Crystal & Functional & Smallest cross-interface atomic separation [Å] & Interface dipole barrier [eV] \\
\hline
cubic ScPd$_{3}$ (110)/cubic ZnS (110) interface & r2SCAN+rVV10 & 2.53 & -0.915 \\